formula, symmetry, theory, result
Pd2Mg4YSr, "Amm2, #38", DFT (PBEsol), conventional cell volume 364.1 Å³; number of atoms in the cell 16; volume per atom 22.76 Å³
C8H20I4N2Pb, "P2_1/c, #14", r²SCAN+rVV10, unit cell volume (70 atoms) 939.4 Å³; volume per atom 13.42 Å³
Mg3BN3, P63/mmc, DFT (PBEsol), conventional cell volume (14 atoms) 173.6 Å³; volume per atom 12.40 Å³
Sr3Al3Ge2TaO14, "P321, #150", DFT (PBEsol), volume of the conventional unit cell (Z = 1) 299.8 Å³
Fe3CrO6, Cm, r²SCAN+U, cell volume 438.4 Å³; number of formula units Z 4
SnAl2HgP4, "I-4, #82", HSE06 hybrid DFT, unit-cell volume 362.4 Å³; number of atoms in the cell 16; volume per atom 22.65 Å³
PbSiC2, I-42d, PET-MAD-S 1.6 (machine-learned potential), volume of the unit cell (16 atoms) 222.1 Å³; volume per atom 13.88 Å³
NiRh2Ir, C2/m, r2SCAN meta-GGA, unit cell volume (Z = 2) 105.2 Å³